crystal & space group & theory & hyperbolic spectral bandwidth Δ(ħω) [eV] & ⟨ε$_{2}$^inter⟩ (800–2500 nm) \\
\hline
Sr2Au3Zn4In & P-4m2 & r2SCAN & 0.00 & 37 \\
tetragonal cesium aluminum silicide CsAlSi & P4/nmm, no. 129 & r²SCAN+rVV10 & 0.28 & 3.9 \\
trigonal strontium calcium palladium phosphide SrCaPd$_{2}$P$_{2}$ & P-3m1, no. 164 & r2SCAN & 0.52 & 8.2 \\
orthorhombic Sc$_{6}$Ga$_{2}$Al intermetallic & Immm, no. 71 & r2SCAN & 0.00 & 40 \\
orthorhombic ScMgZn$_{6}$ intermetallic & Amm2, no. 38 & r2SCAN & 0.00 & 56 \\
tetragonal Sc$_{2}$TaFe intermetallic & P4mm, no. 99 & r2SCAN & 0.00 & 40 \\
Ca4MgAg3 & P4/mmm & r2SCAN & 0.00 & 6.0 \\
Y2IrPdIn4 & Amm2 & r2SCAN & 0.00 & 29 \\
orthorhombic Ni$_{5}$Ir$_{2}$Ga intermetallic & Fmmm, no. 69 & r2SCAN & 0.00 & 65 \\
tetragonal La$_{2}$PdAu$_{4}$Ga$_{3}$ intermetallic & P-4m2, no. 115 & r2SCAN & 0.00 & 38 \\
hexagonal LaPt$_{3}$Au$_{2}$ intermetallic & P6/mmm, no. 191 & r2SCAN & 0.00 & 36 \\
tetragonal Mg$_{5}$Au$_{4}$Al intermetallic & P4/mmm, no. 123 & r2SCAN & 0.00 & 47 \\
tetragonal Zr$_{3}$Au$_{2}$Al intermetallic & P4/mmm, no. 123 & r2SCAN & 0.00 & 36 \\
orthorhombic La$_{8}$InGa$_{2}$ intermetallic & Immm, no. 71 & r2SCAN & 0.00 & 51 \\
tetragonal Ca$_{6}$ZnIn intermetallic & I4/mmm, no. 139 & r2SCAN & 0.00 & 33 \\
monoclinic Ca$_{2}$C$_{2}$At & C2/c, no. 15 & r2SCAN & 0.41 & 3.7 \\